Calculated properties

We ran DFT-LDA on cubic ZrTi3N4 [Pm-3m] and found that its volume of the unit cell is 78.64 Å³ and its number of atoms in the cell is 8. We ran DFT (r2SCAN) on monoclinic KMg2V4Si8O24 [P2] and found that its unit cell volume is 478.9 Å³, its number of atoms in the cell is 39 and its volume per atom is 12.28 Å³. When PdIn [R-3m] is calculated with DFT (PBEsol), the unit cell volume (hexagonal axes, Z = 3) is 102.8 Å³ and the volume per atom is 17.13 Å³. We ran DFT (r2SCAN) on Ti2MoCoIr2Si3 [Amm2] and found that its cell volume V is 248.3 Å³, its number of formula units Z is 2 and its volume per atom is 13.80 Å³. When tetragonal Y3AgZn2 [P4/mmm] is calculated with DFT (r2SCAN), the unit cell volume is 138.0 Å³ and the number of formula units Z is 1. We ran DFT (PBEsol) on Hf2ZrMoN4 [P3m1] and found that its volume of the conventional unit cell is 91.18 Å³ and its number of atoms in the cell is 8. When EuNi4P2 [P42/mnm] is calculated with PBE+U, the conventional cell volume (Z = 2) is 188.4 Å³ and the volume per atom is 13.46 Å³. When triclinic Ag2H6SeSO10 [P1] is calculated with DFT (r2SCAN), the volume of the unit cell is 232.7 Å³, the number of formula units Z is 1 and the volume per atom is 11.63 Å³. We ran DFT (PBEsol) on orthorhombic Ta15Co [Cmmm] and found that its cell volume (32 atoms) is 549.6 Å³ and its volume per atom is 17.18 Å³. We ran r2SCAN+rVV10 on Cs5Rb3Cl8 [R-3m] and found that its unit-cell volume (hexagonal axes, 48 atoms) is 1874 Å³. When orthorhombic Sn2ZrTiO6 [Pmm2] is calculated with SevenNet-l3i5 (machine-learned potential), the unit cell volume (10 atoms) is 145.2 Å³. When rhombohedral Zn2TeSe [R3m] is calculated with r2SCAN+rVV10, the unit cell volume (hexagonal axes) is 303.0 Å³, the number of formula units Z is 3 and the volume per atom is 25.25 Å³. We ran DFT (r2SCAN) on tetragonal BaLaO2Cl [P4mm] and found that its unit cell volume (Z = 1) is 128.4 Å³. We ran DFT (r2SCAN) on trigonal Ni3Au2CuSn6 [P-3m1] and found that its cell volume (Z = 1) is 227.1 Å³. When β-quartz SiO2 is calculated with DFT (PBEsol), the unit-cell volume is 123.7 Å³ and the number of atoms in the cell is 9. We ran OFR2 on ErPt3 [Pm-3m] and found that its unit cell volume (Z = 1) is 66.24 Å³.